DFT results

r2SCAN+U run on CsAcW2O7 [P4/mmm, no. 123] finished: field gradient Vzz (Cs) = 1.88 ×10²¹ V/m², field gradient's asymmetry (Cs) = 0.00, quadrupole coupling size (Cs) = 0.156 MHz, highest NQR line (Cs) = 0.033 MHz, field gradient Vzz (Ac) = -3.94 ×10²¹ V/m², field gradient's asymmetry (Ac) = 0.00
HSE06+D3(BJ) run on 1T-HfTe2, [11-20]–[0001] shear strain: +3.6% finished: density of states within about 0.2 eV of the Fermi level = 0.086 states/eV per atom
r2SCAN+U run on Na3Ni(CO3)(PO4) [P21/m, no. 11] finished: mean Bader charge (Na) = 0.89 e, mean Bader charge (Ni) = 1.39 e, mean Bader charge (C) = 2.34 e, mean Bader charge (P) = 3.87 e, mean Bader charge (O) = -1.47 e
r2SCAN run on SrNi3P3 [Pm-3n] finished: field gradient's asymmetry (P) = 0.00
HSE06 run on HfZrO4 [Pc, no. 7], Sc_Hf–Al_Zr complex, chemically ordered alloy (remark: Al_Zr–Sc_Hf can rearrange into a lower defect; shallow levels aren't counted) finished: lowest stable charge = -2 e
HSE06 run on NaTlRhF6 [P42nm] finished: computed band gap with spin-orbit coupling = 0.00 eV
r2SCAN and r2SCAN+rVV10 run on BaLaCuTe3 [Pnma, no. 62] finished: highest polar longitudinal frequency = 177 cm-1
r2SCAN run on NaBeSb [P63/mmc, no. 194], absolute temperature 600 K finished: lattice thermal conductivity = 2.8 W/(m K), isotopically pure lattice thermal conductivity = 2.8 W/(m K), lattice thermal conductivity in 100 nm grains = 2.3 W/(m K), lattice thermal diffusivity = 1.6 mm²/s, isochoric heat capacity = 1.73 MJ/(m³ K), heat capacity weighted anharmonic linewidth percent of frequency = 5.8
PBE0 run on cubic BN, V_B–C_B complex (remark: v_B(-3) may not be converged) finished: binding energy (positive if they attract) (C_B(+1) + v_B(-3) → C_B–v_B(-2)) = 2.38 eV
r2SCAN run on KZn4Sb3O12 [R3, no. 146] finished: rms displacement along one axis at 298 K (K) = 0.129 Å, rms displacement along one axis at 298 K (Zn) = 0.080 Å, rms displacement along one axis at 298 K (Sb) = 0.061 Å, rms displacement along one axis at 298 K (O) = 0.082 Å
r2SCAN+U run on BaCrF5 [P212121], at 300 K finished: lattice thermal conductivity within one 100 nm grain (a) = 1.2 W/(m K), lattice thermal conductivity within one 100 nm grain (b) = 1.1 W/(m K), lattice thermal conductivity within one 100 nm grain (c) = 1.2 W/(m K)
r2SCAN run on B3AsP2 [P3m1], (11-21) surface (remark: may be polar) finished: surface energy = 1.77 J/m²
PET-OMat-S (machine-learned potential) run on Ti4Co2Al3Ga3 [I4/mmm, no. 139] finished: volume = 14.6 Å³ per atom
HSE06 run on B2NP [P-4m2, no. 115], biaxially strained by +2.4% in the (110) plane finished: computed band gap = 1.91 eV
r2SCAN run on Mn4N3 [P4/mmm, no. 123] finished: volume = 10.2 Å³ per atom
r2SCAN run on Si5Ge3Sn2 [Cm], -0.75% uniaxial strain along [001] finished: energy relative to the unstrained cell = 0.687 meV/atom, uniaxial stress, positive in tension = -1.163 GPa
r2SCAN run on Dy2OS2 [P21/c, no. 14] finished: distance to the next valence band = 0.11 eV
r2SCAN with spin–orbit coupling run on VPd9Sb2 [P4/mmm, no. 123] finished: magnetic anisotropy constant = 0.53 MJ/m³, magnetic anisotropy energy = 0.62 meV per magnetic atom
r2SCAN run on KSb2O4(PO4) [C2/c] finished: volume = 13.7 Å³ per atom
r2SCAN with HSE06 band edges run on Rh3Al/amorphous HfO2 interface (remark: a learned potential made the glass; doubtful) finished: hole barrier = 3.35 eV
mBJ run on C2H6Zn [P21/c, no. 14] finished: mean electron mass = 1.20 electron masses
r2SCAN+rVV10 run on C6H8Cl2N2Pd [P2/c, no. 13] finished: hole mass (at 3° from c) = 0.42 m_e, hole mass (at 3° from the normal to the bc plane) = 7.2 m_e
r2SCAN+rVV10 run on Bi3InS6 [R3m] finished: bulk modulus = 36 GPa
r2SCAN run on LuPt8 (411) [I4/mmm, no. 139] finished: work function = 5.06 eV
r2SCAN run on BaInGa3 [I4mm, no. 107] finished: plasma frequency = 4.84 eV, rms Fermi velocity = 8.39 ×10⁵ m/s, resistivity times mean free path = 18.8 ×10⁻¹⁶ Ω m², lowest plasma frequency = 3.64 eV, highest plasma frequency = 5.35 eV, resistivity times mean free path along best axis = 15.6 ×10⁻¹⁶ Ω m²
r2SCAN run on La3NiZn2 [Pnma, no. 62] finished: states at the Fermi level = 0.81 per eV per atom
r2SCAN run on HfTiMo [Amm2, no. 38] finished: largest spin moment within a sphere = 0.39 μB
r2SCAN+SOC run on Sn2Si7C [R3m], +1.5% biaxial strain in the (0001) plane finished: density of states within about 0.2 eV of the Fermi level = 0.061 states/eV per atom
r2SCAN run on Cs2Na12S7 [P-3] finished: mean electron mass = 0.30 electron masses
r2SCAN run on ZnVAsO6 [P-31c, no. 163] finished: volume = 10.1 Å³ per atom
r2SCAN+rVV10 run on Sn (100) in contact with SnO2 (101) (remark: this method failed a lab check: a work of adhesion's change between two substrates) finished: work of separation = 1.28 J/m², work of adhesion (at most twice the metal's surface energy) = 1.19 J/m², contact angle = 0 degrees
r2SCAN and r2SCAN+rVV10 run on PdN2F2 [C2/m] finished: static permittivity = 3.3